DFT results

We ran r²SCAN on NiIn4 [Im-3m] and found that its nearest neighbours (Ni–In) is 2.65 Å.
When FrCuF5 [Immm, no. 71] is calculated with r²SCAN, the nearest neighbours (Cu–F) is 1.76 Å and the nearest neighbours (Fr–F) is 3.25 Å.
We ran r²SCAN on Mg14MnZn [P-6m2, no. 187] and found that its nearest neighbours (Mg–Mg) is 3.05 Å, its nearest neighbours (Mg–Zn) is 3.06 Å and its nearest neighbours (Mg–Mn) is 3.07 Å.
When HfRh6Sb [P4/mmm, no. 123] is calculated with r²SCAN, the nearest neighbours (Hf–Rh) is 2.77 Å, the nearest neighbours (Rh–Rh) is 2.77 Å and the nearest neighbours (Rh–Sb) is 2.77 Å.
We ran r²SCAN on CaMg2(SO4)3 [P63/m, no. 176] and found that its nearest neighbours (S–O) is 1.47 Å, its nearest neighbours (Mg–O) is 2.02 Å and its nearest neighbours (Ca–O) is 2.40 Å.
When LaCuIn6 [P4/mmm, no. 123] is calculated with r²SCAN, the nearest neighbours (In–In) is 2.68 Å, the nearest neighbours (Cu–In) is 2.80 Å and the nearest neighbours (La–In) is 3.65 Å.
When TlNpMoO6 [P-31c, no. 163] is calculated with r²SCAN, the nearest neighbours (Mo–O) is 1.93 Å, the nearest neighbours (Np–O) is 2.14 Å and the nearest neighbours (Tl–O) is 2.84 Å.
We ran r²SCAN+U on MgV3O6 [P1, no. 1] and found that its nearest neighbours (V–O) is 1.83 Å and its nearest neighbours (Mg–O) is 1.95 Å.
We ran r²SCAN on Rh4In3Sn [I4/mmm] and found that its nearest neighbours (Rh–In) is 2.76 Å and its nearest neighbours (Rh–Sn) is 2.76 Å.
When Rb3Ca2CdF9 [P-3m1, no. 164] is calculated with r²SCAN, the nearest neighbours (Cd–F) is 2.21 Å, the nearest neighbours (Ca–F) is 2.22 Å and the nearest neighbours (Rb–F) is 3.11 Å.
We ran r²SCAN on AgMgGaF6 [P-31c] and found that its nearest neighbours (Ga–F) is 1.90 Å, its nearest neighbours (Mg–F) is 1.99 Å and its nearest neighbours (Ag–F) is 2.47 Å.
When EuPd2Cu3 [P6/mmm] is calculated with r²SCAN, the nearest neighbours (Cu–Cu) is 2.59 Å, the nearest neighbours (Pd–Cu) is 2.59 Å and the nearest neighbours (Eu–Pd) is 2.99 Å.
When Na3LiAg4Cl8 [R-3m] is calculated with r²SCAN, the nearest neighbours (Li–Cl) is 2.70 Å, the nearest neighbours (Ag–Cl) is 2.76 Å and the nearest neighbours (Na–Cl) is 2.77 Å.
We ran r²SCAN+rVV10 on LaVSe4 [P-1, no. 2] and found that its nearest neighbours (V–Se) is 2.22 Å and its nearest neighbours (La–Se) is 3.00 Å.
When Na2USnSe4 [P2/m, no. 10] is calculated with r²SCAN+rVV10, the nearest neighbours (U–Se) is 2.79 Å, the nearest neighbours (Sn–Se) is 2.96 Å and the nearest neighbours (Na–Se) is 2.98 Å.
We ran r²SCAN on Ba3Sr3PuO8 [R-3m] and found that its nearest neighbours (Pu–O) is 2.25 Å, its nearest neighbours (Sr–O) is 2.58 Å and its nearest neighbours (Ba–O) is 2.72 Å.
When Ba6Ag2Zn [Immm, no. 71] is calculated with r²SCAN, the nearest neighbours (Ag–Ag) is 2.81 Å, the nearest neighbours (Ba–Ag) is 3.37 Å and the nearest neighbours (Ba–Zn) is 3.59 Å.
When TiCuGaSi [P4/nmm, no. 129] is calculated with r²SCAN, the nearest neighbours (Cu–Si) is 2.45 Å, the nearest neighbours (Ga–Ga) is 2.58 Å and the nearest neighbours (Ti–Si) is 2.63 Å.
When ordered Hf0.2Ti0.8In [P4/mmm, no. 123] is calculated with r²SCAN, the nearest neighbours (Hf–Hf) is 3.01 Å, the nearest neighbours (In–In) is 3.01 Å and the nearest neighbours (Ti–Ti) is 3.01 Å.
When V6Mo5Si [Immm, no. 71] is calculated with r²SCAN, the nearest neighbours (V–Mo) is 2.58 Å and the nearest neighbours (V–Si) is 2.65 Å.
When C7H7ClCuNO2 [P21/c] is calculated with r²SCAN+rVV10, the nearest neighbours (Cu–Cl) is 2.27 Å.
When Ca2MgPd3Ga4 [P-4m2] is calculated with r²SCAN, the nearest neighbours (Pd–Ga) is 2.50 Å, the nearest neighbours (Mg–Ga) is 2.67 Å and the nearest neighbours (Ca–Pd) is 3.17 Å.
We ran r²SCAN on Y2TiMnSi2 [P-4m2, no. 115] and found that its nearest neighbours (Mn–Si) is 2.63 Å, its nearest neighbours (Ti–Si) is 2.63 Å and its nearest neighbours (Y–Si) is 2.97 Å.
When ZrPd15Sn4 [P4/mmm] is calculated with r²SCAN, the nearest neighbours (Pd–Sn) is 2.80 Å, the nearest neighbours (Pd–Pd) is 2.81 Å and the nearest neighbours (Zr–Pd) is 2.81 Å.